First-principles data

Compound	Space group	Method	Result
HfZrAu2	P4mm	r2SCAN+SOC	unit cell volume 77.98 Å³; number of formula units Z 1; volume per atom 19.50 Å³
TaNbW2	P4mm	DFT (r2SCAN)	cell volume V (4 atoms) 67.46 Å³
trigonal NbEr₉Ba₂₀O₃₆	P-3	DFT (r2SCAN)	unit cell volume (Z = 1) 1179 Å³
trigonal SnNiCo	P3m1	SevenNet-0 (machine-learned potential)	unit cell volume (Z = 2) 83.09 Å³
Co2Pt2Ni7	C2/m	PET-OMat-S (machine-learned potential)	conventional cell volume 258.8 Å³; number of formula units Z 2; volume per atom 11.76 Å³
cubic ordered Mn₃Ge₀.₅Si₀.₅	Pm-3	DFT (PBEsol)	unit cell volume (8 atoms) 87.03 Å³
orthorhombic AlGa₃N₄	Cmcm	hybrid DFT (HSE06)	unit-cell volume 371.8 Å³; number of formula units Z 4; volume per atom 11.62 Å³
monoclinic NbS₂	Cm	DFT (LDA)	cell volume V 108.8 Å³; number of atoms in the cell 6; volume per atom 18.14 Å³
ScIn3S6	R3	PET-MAD-S 1.6 (machine-learned potential)	cell volume V (hexagonal axes, 30 atoms) 661.7 Å³
rock-salt SnSb	Fm-3m	PET-MAD-S 1.6 (machine-learned potential)	volume of the unit cell (Z = 4) 229.6 Å³; volume per atom 28.70 Å³
tetragonal TaTiSr₂O₆	P4/mmm	PET-OMat-S (machine-learned potential)	volume of the unit cell 129.5 Å³; number of formula units Z 1
tetragonal HfSiO₄	I4₁/amd	DFT (PBE)	unit cell volume 265.3 Å³; number of formula units Z 4
Be2Ge2Sb3P	C2	r2SCAN+rVV10	unit cell volume 367.5 Å³; number of formula units Z 2; volume per atom 22.97 Å³
Sc2PdCu2	I4/mmm	DFT (PBEsol)	unit cell volume 157.2 Å³; number of atoms in the cell 10
monoclinic Al₂HgSe₂Te₂	C2	PET-OMAD-S (machine-learned potential)	volume of the unit cell 399.3 Å³; number of atoms in the cell 14
monoclinic SnSiC	Cm	hybrid DFT (HSE06)	unit cell volume 199.0 Å³; number of formula units Z 4; volume per atom 16.58 Å³
C18H10S2	P21/c	DFT (LDA)	volume of the unit cell 573.2 Å³; number of atoms in the cell 60
cubic PdZrCa₂O₆	Fm-3m	DFT (PBEsol)	unit cell volume (40 atoms) 497.0 Å³; volume per atom 12.42 Å³
monoclinic Mg₂S₂O₄	C2/m	r2SCAN+rVV10	cell volume V (160 atoms) 2131 Å³; volume per atom 13.32 Å³
zinc-blende InN	-	SevenNet-l3i5 (machine-learned potential)	unit cell volume 129.5 Å³; number of atoms in the cell 8
CaMgS2	P4/mmm	DFT (PBEsol)	cell volume V 80.31 Å³; number of formula units Z 1
TaW3C2	P63/mmc	CHGNet 0.3.0 (machine-learned potential)	volume of the conventional unit cell (12 atoms) 154.9 Å³
L10 FePt	P4/mmm	PET-OMat-S (machine-learned potential)	volume of the unit cell (2 atoms) 26.02 Å³
monoclinic La₂O₆S	C2/c	RPBE	unit cell volume 524.5 Å³; number of formula units Z 4